r2SCAN+rVV10 predicts that hexagonal ILiO<sub>3</sub> has a cell volume of 129.2 Å³ and a number of formula units Z of 2.

GGA-PBE predicts that tetragonal AlO<sub>4</sub>Ta in I4<sub>1</sub>md, #109 has a cell volume of 254.7 Å³ and a number of formula units Z of 4.

r²SCAN predicts that SrMgZn2Ga in I4mm has a cell volume (10 atoms) of 221.8 Å³.

r²SCAN predicts that tetragonal In<sub>5</sub>Nb<sub>2</sub> in P4/mbm, #127 has a cell volume of 303.2 Å³ and a number of formula units Z of 2.

r2SCAN+D3(BJ)+SOC gives Zr4CuSnC2 in P-6m2 a cell volume of 134.1 Å³, a number of atoms in the cell of 8 and a volume per atom of 16.76 Å³.

r²SCAN gives rhombohedral SSe<sub>3</sub>Zn<sub>4</sub> in R3m, #160 a cell volume (hexagonal axes) of 526.1 Å³ and a number of atoms in the cell of 24.

SevenNet-l3i5+D3(BJ) (machine-learned potential) predicts that delafossite CuInO<sub>2</sub> in R-3m, #166 has a cell volume (hexagonal axes, Z = 3) of 166.2 Å³.

MS-B86bl gives Sc2BiAsO6 in R3m a cell volume (hexagonal axes, 30 atoms) of 460.0 Å³.

GGA-PBEsol predicts that tetragonal BaOS<sub>2</sub>Ti in P4/mmm, #123 has a cell volume of 93.21 Å³, a number of formula units Z of 1 and a volume per atom of 18.64 Å³.

r²SCAN predicts that tetragonal As<sub>4</sub>EuNdNi<sub>3</sub> in P4mm, #99 has a cell volume (9 atoms) of 161.2 Å³.

r²SCAN predicts that Mg4ZnTe5 in R3m has a cell volume (hexagonal axes) of 981.4 Å³ and a number of formula units Z of 3.

GFN1-xTB (tight binding) predicts that InMo<sub>6</sub>Se<sub>8</sub> Chevrel phase has a cell volume (hexagonal axes) of 895.1 Å³ and a number of atoms in the cell of 45.

PET-MAD-S 1.6 (machine-learned potential) gives rhombohedral Al<sub>2</sub>AsIn<sub>2</sub>P<sub>3</sub> in R3m, #160 a cell volume (hexagonal axes) of 567.4 Å³, a number of formula units Z of 3 and a volume per atom of 23.64 Å³.

r²SCAN gives Y4AsSe3 in P4/mmm a cell volume of 192.6 Å³, a number of atoms in the cell of 8 and a volume per atom of 24.08 Å³.

r²SCAN predicts that hexagonal BNi<sub>3</sub>P<sub>2</sub>W<sub>3</sub> in P-62m, #189 has a cell volume of 104.3 Å³ and a number of atoms in the cell of 9.

AM05 gives 3C-CSi in F-43m, #216 a cell volume (Z = 4) of 82.63 Å³.